DFT results

crystal, symmetry, method, remark, total magnetic moment [μB per formula unit]
alpha-TeO2, #92, r²SCAN, -, 0.00
Al1 Ni5, #10, r²SCAN, the magnetic order is undecided, 0.00
Au1 F6 Sb1, #2, r²SCAN, -, 0.00
Gd1 Nb1 O6 Ti1, #33, r²SCAN, the magnetic order is undecided, 0.00
Na2Cu2MnTe4, C2/m, r²SCAN, -, 3.66
F8 I1 Sc3, #107, r²SCAN, -, 0.00
Ca3 Ni2, #148, r²SCAN, -, 0.00
Fe1 O6 Ru1 Sn1, #102, r²SCAN, -, 2.01
Co2 Ge2 Ni1 Ru1, #156, HSE03, another spin order may be lower, 3.92
Ba3 Br2 Ga2 O5, #139, r2SCAN+rVV10, -, 0.00
P2 Ru2 Se1, #14, r2SCAN+rVV10, -, 0.00
Co1 Ga1 Lu1, #189, r²SCAN, -, 0.00
Gd2Cu2In, P4/mbm, r²SCAN, -, 15.32
Co1 Cu3 O6, #146, r2SCAN+U, -, 2.0
Ga1 Hf3 N2, #194, r²SCAN, -, 0.00
Cu1 O8 Tm1 W2, #13, r²SCAN, 4f moments left out, 0.00